DFT results

Calculations on Ru2CaO6 in Pnma, orthorhombic with r2SCAN meta-GGA yield an average second-order on-site IFC of Ca atoms of 115 N/m, an average second-order on-site IFC of Ru atoms of 476 N/m and an average second-order on-site IFC of O atoms of 203 N/m.

With r²SCAN+rVV10, we obtain for half-Heusler SnNiZr a lattice thermal conductivity along the most conductive direction at 300 K (BTE, r2SCAN) of 18.44 W/m·K.